SrIr2O6 (P21/m); GGA-PBE; total magnetic moment 0.00 μB/formula unit
BaLaSbO5 (P21); r²SCAN; magnetic moment 0.00 μB/formula unit
PtSe (R-3m); r2SCAN+rVV10; total magnetic moment per formula unit 0.00 μB
Fe₂Ga₂S₅ (P6₃/mmc); HLE17 (remark: not the ground state); magnetic moment per formula unit 8.00 μB
NaAlSiO4 (P-3); r2SCAN+U; net moment 0.00 μB per formula unit
Sc₅Al₂Sb (I4/mcm); r²SCAN; total spin moment 0.00 μB/formula unit
MgFe₃Cr₈O₁₆ (P4̄m2); r2SCAN+U (remark: the magnetic order is undecided); magnetic moment per formula unit 0.00 μB
HoNi₂Si₃ (I4/mmm); r²SCAN (remark: 4f moments left out; the magnetic order is undecided); magnetic moment 0.00 μB/formula unit
Fe3CoPd2Ni6 (P4mm); GGA-PBEsol (remark: another spin order may be lower); magnetic moment 14.78 μB per formula unit
CuAuBr₄ (P1̄); r2SCAN+rVV10; magnetic moment 0.00 μB/formula unit
Sr₂In (I4/mmm); GGA-PBEsol; net moment 0.00 μB per formula unit
NiIrO₃ (P1̄); r2SCAN+U; total magnetic moment per formula unit 0.00 μB
inverse Heusler Mn2RuSn (F-43m); optPBE-vdW (remark: other calculations of this phase find no net moment); net moment 7.07 μB per formula unit
Hf3TiMn3Ir (Pmmm); HISS (remark: doubtful: the cells may be in different spin or electronic states, so their differences needn't come from the stated change; another spin order may be lower); magnetic moment per formula unit 0.99 μB
C₄H₈CuN₂O₄ (P2₁/c); MVS; net moment 1.00 μB per formula unit
Y₃O₄F (C2/m); r²SCAN; net magnetic moment per formula unit 0.00 μB
NaLi₁₀Ca₄NbSi₄S₂₀ (I222); r2SCAN+rVV10; magnetic moment per formula unit 0.00 μB
NbCoRu₂ (P4/mmm); r²SCAN; magnetic moment 0.00 μB/formula unit
La(CO3)F (P-62m); r2SCAN+rVV10; net magnetic moment 0.00 μB per formula unit
Zr₄Nb₄Si₈Sb₄Se₃S (P4mm); GGA-PBEsol; magnetic moment 0.00 μB/formula unit
Hf₆Zr₂Co (Amm2); r²SCAN; magnetic moment 0.00 μB/formula unit
Ba₂Ni (Pa3̄); r²SCAN; net magnetic moment 0.00 μB per formula unit
LaSbTe (P4/nmm); r2SCAN+D4; magnetic moment 0.00 μB/formula unit
CuFeRu₂O₆ (R3); r2SCAN+U; net magnetic moment 1.0 μB/formula unit